orthorhombic LaGaSb$_2$ (C222$_1$) by r²SCAN+rVV10 → computed VBM–CBM gap 0.00 eV
cubic Tl$_2$HgBr$_4$ (Fd$\bar{3}$m) by hybrid DFT (HSE06) → computed VBM–CBM gap 1.82 eV